Hg5H2ClF2 in C2/m | r2SCAN+rVV10, for the best-conducting or the mean polarisation | energy of the lowest-lying plasmon mode for the most conducting or the mean polarization 5.03 eV
cubic PdBeSi in F-43m, wavelength: 532, thickness: 10 | PBEsol, for the best-conducting or the mean polarisation | energy of the lowest-lying plasmon mode for the most conducting or the mean polarization 3.05 eV
tetragonal LiAuIn4 in I4/mcm | r2SCAN, for the best-conducting or the mean polarisation | energy of the lowest-lying plasmon mode for the most conducting or the mean polarization 10.81 eV
ScI2 in P-3m1, wavelength: 633, thickness: 10 | PBEsol, for the best-conducting or the mean polarisation | energy of the lowest-lying plasmon mode for the most conducting or the mean polarization 1.59 eV | photon energy at which the imaginary part of the interband dielectric function reaches 1 (highest-conductivity polarization or polarization average) 0.46 eV
tetragonal NaNiGe in P4/nmm, wavelength: 633, thickness: 10 | r2SCAN, for the best-conducting or the mean polarisation | energy of the lowest-lying plasmon mode for the most conducting or the mean polarization 13.74 eV
MgAuAl in Pnma | r2SCAN, for the best-conducting or the mean polarisation | energy of the lowest-lying plasmon mode for the most conducting or the mean polarization 8.84 eV
rhombohedral Li4Au2InSn in R3m | r2SCAN, for the best-conducting or the mean polarisation | energy of the lowest-lying plasmon mode for the most conducting or the mean polarization 2.69 eV
BaHg3Pb3 in R3m | r2SCAN, for the best-conducting or the mean polarisation | energy of the lowest-lying plasmon mode for the most conducting or the mean polarization 9.83 eV
rhombohedral Zr3P2Te in R-3m | r2SCAN, for the best-conducting or the mean polarisation (remark: above a zero of ε1 at 2.44 eV that is too damped to count) | energy of the lowest-lying plasmon mode for the most conducting or the mean polarization 18.66 eV
orthorhombic LiTlSb2 in Pmmm | r2SCAN+rVV10, for the best-conducting or the mean polarisation | energy of the lowest-lying plasmon mode for the most conducting or the mean polarization 11.93 eV
trigonal TiBCl in P-3m1, wavelength: 633, thickness: 10 | PBEsol, for the best-conducting or the mean polarisation | energy of the lowest-lying plasmon mode for the most conducting or the mean polarization 5.87 eV
tetragonal SrIn5Sn2 in I4/mmm, wavelength: 532, thickness: 10 | PBEsol, for the best-conducting or the mean polarisation | energy of the lowest-lying plasmon mode for the most conducting or the mean polarization 11.47 eV
CaHf3S6 in C2/m, wavelength: 633, thickness: 10 | PBEsol, for the best-conducting or the mean polarisation | energy of the lowest-lying plasmon mode for the most conducting or the mean polarization 1.56 eV
orthorhombic PtGaSi in Pnma, wavelength: 633, thickness: 10 | PBE, for the best-conducting or the mean polarisation | energy of the lowest-lying plasmon mode for the most conducting or the mean polarization 17.85 eV
rhombohedral Pd3Si in R-3c | r2SCAN, for the best-conducting or the mean polarisation | energy of the lowest-lying plasmon mode for the most conducting or the mean polarization 14.77 eV
SrAs2 in I4/mmm | r2SCAN+rVV10, for the best-conducting or the mean polarisation (remark: above a zero of ε1 at 5.82 eV that is too damped to count) | energy of the lowest-lying plasmon mode for the most conducting or the mean polarization 13.80 eV
Mg2Pd2Sn in R-3m | r2SCAN, for the best-conducting or the mean polarisation (remark: above a zero of ε1 at 2.26 eV that is too damped to count) | energy of the lowest-lying plasmon mode for the most conducting or the mean polarization 13.76 eV
hexagonal Ta3WS8 in P63/mmc | r2SCAN, for the best-conducting or the mean polarisation | energy of the lowest-lying plasmon mode for the most conducting or the mean polarization 1.15 eV
RuZnSn4 in I4/mcm | r2SCAN, for the best-conducting or the mean polarisation | energy of the lowest-lying plasmon mode for the most conducting or the mean polarization 14.12 eV
orthorhombic Zn3F7 in Cmmm, wavelength: 633, thickness: 10 | PBEsol, for the best-conducting or the mean polarisation | energy of the lowest-lying plasmon mode for the most conducting or the mean polarization 2.49 eV
tetragonal Th3Si2 in P4/mbm | r2SCAN, for the best-conducting or the mean polarisation (remark: above a zero of ε1 at 1.00 eV that is too damped to count) | energy of the lowest-lying plasmon mode for the most conducting or the mean polarization 14.70 eV
NbPdSn in F-43m, wavelength: 633, thickness: 10 | PBEsol, for the best-conducting or the mean polarisation (remark: above a zero of ε1 at 0.77 eV that is too damped to count) | energy of the lowest-lying plasmon mode for the most conducting or the mean polarization 14.33 eV
hexagonal K3Na2Hg3 in P63/mcm | r2SCAN, for the best-conducting or the mean polarisation | energy of the lowest-lying plasmon mode for the most conducting or the mean polarization 3.75 eV
LuRh in Pm-3m | r2SCAN, for the best-conducting or the mean polarisation | energy of the lowest-lying plasmon mode for the most conducting or the mean polarization 11.64 eV
tetragonal RbRh2Bi2 in I4/mmm | r2SCAN+rVV10, for the best-conducting or the mean polarisation | energy of the lowest-lying plasmon mode for the most conducting or the mean polarization 10.08 eV
CaNi2Si in Cmcm | r2SCAN, for the best-conducting or the mean polarisation (remark: above a zero of ε1 at 5.02 eV that is too damped to count) | energy of the lowest-lying plasmon mode for the most conducting or the mean polarization 15.09 eV
MAX-phase niobium gallium carbide | r2SCAN, for the best-conducting or the mean polarisation | energy of the lowest-lying plasmon mode for the most conducting or the mean polarization 19.94 eV